DFT results

WCr$_{3}$ (No. 225) by r²SCAN => plasma energy ħω_p 3.24 eV, square root of the mean-square Fermi velocity 5.10 ×10⁵ m/s, resistivity–mean free path product (ρλ) 25.4 ×10⁻¹⁶ Ω m², transport spin polarisation 17 %